Calculated properties

a hydrogen-like model (on r2SCAN's band mass) run on NaBaSn (Imm2, No. 44), Cu interstitial (remark: a hydrogen-like estimate) finished: acceptor ionization energy = 0.02 eV, deepest defect level measured from the nearest band edge = 0.02 eV
r2SCAN, against HSE06's band edges run on MgBeSi2P4 (I-4, No. 82), Ag substituting for Mg finished: acceptor ionization energy = 0.77 eV, deepest defect level measured from the nearest band edge = 0.77 eV, defect PL peak position = 1.06 eV, classical capture barrier height in the configuration coordinate diagram = 1.88 eV
r2SCAN, against HSE06's band edges run on Al8SbAs7 (F-43m, No. 216), Co substituting for Al finished: acceptor ionization energy = 0.70 eV, deepest defect level measured from the nearest band edge = 0.70 eV